Calculated properties

We ran MACE-MPA-0 (machine-learned potential) on Rb2K2SeS4 (space group Cmm2) and found that its cell volume (Z = 2) is 613.2 Å³. When HgGa4As4S (space group Cm) is calculated with r2SCAN+rVV10, the cell volume (20 atoms) is 460.8 Å³ and the volume per atom is 23.04 Å³. We ran r2SCAN meta-GGA on Mg2TiIn4 (space group Cmmm) and found that its cell volume is 308.6 Å³ and its number of atoms in the cell is 14. We ran GGA-PBEsol on Cd3HgSe4 (space group Pmn21) and found that its cell volume (16 atoms) is 453.0 Å³ and its volume per atom is 28.31 Å³. We ran r2SCAN+rVV10 on GaSnTaO6 (space group P42nm) and found that its cell volume is 200.9 Å³, its number of atoms in the cell is 18 and its volume per atom is 11.16 Å³. When TiGaAl2 (space group I4/mmm) is calculated with r2SCAN meta-GGA, the cell volume (Z = 2) is 124.9 Å³. We ran r2SCAN meta-GGA on NbCrC (space group P4/nmm) and found that its cell volume (6 atoms) is 72.48 Å³. When SrSc2O4 (space group Fd-3m) is calculated with r2SCAN meta-GGA, the cell volume (Z = 8) is 793.0 Å³. When BaAgCuS2 (space group Cmme) is calculated with GGA-PBEsol, the cell volume (Z = 4) is 417.8 Å³. When Nb2TiSe6 (space group C2/m) is calculated with HSE06+D3(BJ), the cell volume is 371.2 Å³, the number of formula units Z is 2 and the volume per atom is 20.62 Å³. When Be2Ge2PSbAs2 (space group C2) is calculated with r2SCAN meta-GGA, the cell volume is 327.5 Å³ and the number of atoms in the cell is 16. We ran PET-OMat-S (machine-learned potential) on Sb (space group Im-3m) and found that its cell volume is 54.54 Å³, its number of atoms in the cell is 2 and its volume per atom is 27.27 Å³. When Hf2Ru (space group P4/mmm) is calculated with DFT-LDA, the cell volume (Z = 2) is 104.9 Å³. We ran GGA-PBEsol on Y3RhAl3Ge2 (space group P-62m) and found that its cell volume (Z = 1) is 172.8 Å³ and its volume per atom is 19.20 Å³. We ran MACE-MPA-0 (machine-learned potential) on PtIr3GeSi3 (space group Pm) and found that its cell volume (Z = 1) is 120.3 Å³ and its volume per atom is 15.03 Å³. We ran MS1 on YSe2 (space group C2/m) and found that its cell volume is 323.7 Å³ and its number of atoms in the cell is 12. When Li2AsCl (space group P-6m2) is calculated with GGA-PBEsol, the cell volume is 145.9 Å³, the number of atoms in the cell is 8 and the volume per atom is 18.24 Å³. When CoCu3 (space group Pmmm) is calculated with GGA-PBEsol, the cell volume is 44.45 Å³ and the number of formula units Z is 1. We ran MACE-MPA-0+D3(BJ) (machine-learned potential) on Ba3Sr3S2Se4 (space group C2) and found that its cell volume (24 atoms) is 767.3 Å³ and its volume per atom is 31.97 Å³. When ZrMo5Ge2 (space group P-4m2) is calculated with HSE06 hybrid DFT, the cell volume is 124.0 Å³ and the number of atoms in the cell is 8. When Au4Al5Ga3 (space group P-42m) is calculated with GGA-PBE, the cell volume is 227.3 Å³ and the number of formula units Z is 1. We ran vdW-DF-cx on Ta(SeO3)F3 (space group R-3) and found that its cell volume (hexagonal axes, 96 atoms) is 1495 Å³. When PbMg2Se2Te (space group Immm) is calculated with HSE06 hybrid DFT, the cell volume is 308.6 Å³ and the number of formula units Z is 2. When WCrO4 (space group Cmmm) is calculated with GGA-PBEsol (remark: doubtful: the cell's symmetry or starting geometry may have kept it from a lower structure), the cell volume (12 atoms) is 124.3 Å³. When MnSiSb2 (space group P3m1) is calculated with GGA-PBEsol, the cell volume (Z = 1) is 105.8 Å³. When GeSiO4 (space group Cmmm) is calculated with vdW-DF-cx, the cell volume is 106.1 Å³ and the number of formula units Z is 2. When WSi2O7 (space group Pmma) is calculated with r2SCAN meta-GGA, the cell volume is 623.6 Å³ and the number of atoms in the cell is 40. When Fe3Al2Si3 (space group P-1) is calculated with r2SCAN+rVV10, the cell volume is 190.4 Å³, the number of formula units Z is 2 and the volume per atom is 11.90 Å³. We ran HSE06 hybrid DFT on LiZrIrGe (space group F-43m) and found that its cell volume (16 atoms) is 242.1 Å³. When Ge2Au2Te5 (space group P-3m1) is calculated with rev-vdW-DF2, the cell volume is 231.5 Å³ and the number of atoms in the cell is 9. We ran r2SCAN+rVV10 on Y5In2O2 (space group Imma) and found that its cell volume is 842.8 Å³ and its number of formula units Z is 4. When Bi2O2Se (space group R-3m) is calculated with PBE+D3(BJ), the cell volume (hexagonal axes, 15 atoms) is 303.1 Å³.